According to BLYP, CoTi₄ in I4/m, No. 87 has a DOS within ~0.4 eV of EF of 1.359 states/eV per atom. At the r²SCAN level, Mo₃Cr₄ in C2/m, No. 12 (under biaxial strain of +1.5% in the (001) plane) shows a reflectance at 589 nm of 64.31 %, a n(589 nm) of 4.219, a k (589 nm) of 4.478, a n(193 nm) of 0.799 and a k (193 nm) of 2.863. According to r²SCAN+rVV10 with HSE06 band edges, a fluorine atom occupying a tellurium lattice site in ZnCu₂GeTe₄ in I4̄, No. 82 (at the chemical potential limit most favorable to the defect) has a defect formation energy ΔHD,q (q = -1, EF = EV) of 2.05 eV. At the r²SCAN+rVV10 level, HfU₂Tl₂Se₆ in C2/m, No. 12 shows an electron effective mass me* along the b direction of 0.21 m0, an electron effective mass along a of 0.46 m0 and a me* (⊥ ab) of 3.8 m0.